First-principles data

We ran AM05 on spinel mercury thiochromite and found that its spin moment of Cr is 2.66 μB. Measurements on it find an ordered moment of 2.71 μB (for Cr, 4.2 K). When L12 CrPt3 is calculated with PBE+D3, the spin moment of Cr is 2.67 μB and the spin moment of Pt is 0.04 μB. Experiment gives it an ordered moment of 2.22 μB (for Cr, 300 K, ordered alloy) and an ordered moment of 0.27 μB (Cu3Au (L1_2) type, for Pt, 298 K, antiparallel to Cr moment, neutron diffraction).